DFT results

Compound; Space group; Theory; Result
cubic BaZrO3; Pm-3m; MACE-MPA-0+D3(BJ) (machine-learned potential); "conventional cell volume 75.86 Å³; number of atoms in the cell 5"
Al2ScSn; P4/mmm; PET-OMat-S (machine-learned potential); "conventional cell volume 78.92 Å³; number of formula units Z 1"
monoclinic Cu2KH3Se2O10; C2/m; r2SCAN+U; "conventional cell volume 409.7 Å³; number of formula units Z 2"
cubic Hf3SiO8; P-43m; r2SCAN; conventional cell volume (12 atoms) 124.9 Å³
tetragonal BST 50/50; P4/mmm; PBE; "conventional cell volume 126.8 Å³; number of atoms in the cell 10; volume per atom 12.68 Å³"
monoclinic AlMnB; C2/m; HSE06; "conventional cell volume (Z = 4) 121.4 Å³; volume per atom 10.12 Å³"
orthorhombic CoTiGe2; Pmn21; PBE; "conventional cell volume (8 atoms) 117.3 Å³; volume per atom 14.66 Å³"
monoclinic CrVB2; Cm; SevenNet-0 (machine-learned potential); "conventional cell volume 279.7 Å³; number of formula units Z 8"
orthorhombic ZnPt2La2; Immm; r2SCAN; "conventional cell volume 228.0 Å³; number of atoms in the cell 10"
Nb6C2N; P312; LDA; "conventional cell volume 120.5 Å³; number of formula units Z 1"
tetragonal Al2MnCr3; P4mm; PBEsol; conventional cell volume (Z = 1) 71.64 Å³
rhombohedral Zn5MgSe6; R3; PBEsol; "conventional cell volume (hexagonal axes, Z = 3) 829.9 Å³; volume per atom 23.05 Å³"
CsAcMo2O8; P-3m1; r2SCAN; conventional cell volume (12 atoms) 283.7 Å³
Cu3Al; P63/mmc; EAM (force field); "conventional cell volume 92.59 Å³; number of formula units Z 2; volume per atom 11.57 Å³"
NaTaNb12O33; Amm2; r2SCAN; conventional cell volume (94 atoms) 1387 Å³
hexagonal TaSiC2; P63mc; PET-MAD-S 1.6 (machine-learned potential); conventional cell volume (8 atoms) 98.13 Å³
tetragonal AlInP2; P-4m2; GFN1-xTB (tight binding); "conventional cell volume 95.01 Å³; number of atoms in the cell 4"
orthorhombic SnPb2Se3; Immm; r2SCAN+rVV10; "conventional cell volume 339.0 Å³; number of atoms in the cell 12"
orthorhombic Zn4CdTe4Se; Imm2; HSE06; "conventional cell volume 580.0 Å³; number of formula units Z 2"
tetragonal Ni2La2O5; I4/mmm; r2SCAN; "conventional cell volume 219.4 Å³; number of atoms in the cell 18; volume per atom 12.19 Å³"
monoclinic BiInSb2O6; Pc; r2SCAN; "conventional cell volume 362.8 Å³; number of formula units Z 2"
orthorhombic ZnMgSi4O10; Amm2; r2SCAN; "conventional cell volume (32 atoms) 304.6 Å³; volume per atom 9.520 Å³"
orthorhombic V3O7F; Cmmm; PBE+U; conventional cell volume (22 atoms) 233.0 Å³
orthorhombic SrTlCl3; Pnma; r2SCAN+rVV10; conventional cell volume (Z = 4) 624.0 Å³